Simulation summary

* SnGe (P63mc): DFT (LDA) unit-cell volume 112.4 Å³, number of atoms in the cell 4
* Mg3PAs (Pmm2): WC cell volume V (5 atoms) 113.8 Å³
* Pd2P4S5O7 (P1): vdW-DF2 conventional cell volume 316.5 Å³, number of formula units Z 1
* NaLaHf2O6 (sodium lanthanum hafnium oxide) (I-42m): SevenNet-l3i5+D3(BJ) (machine-learned potential) unit-cell volume 265.3 Å³, number of atoms in the cell 20
* Zr5Mo2Si2C6 (P63/mmc): DFT-r2SCAN volume of the unit cell 403.2 Å³, number of formula units Z 2
* Cs2ClBr (P4/mmm): DFT-PBEsol cell volume V 176.1 Å³, number of formula units Z 1, volume per atom 44.03 Å³
* intermetallic Ni3ZnGa2 (P6/mmm): DFT-r2SCAN unit cell volume 83.16 Å³, number of atoms in the cell 6, volume per atom 13.86 Å³
* TlAgI2 (I4/mcm): r2SCAN+rVV10 cell volume 526.7 Å³, number of atoms in the cell 16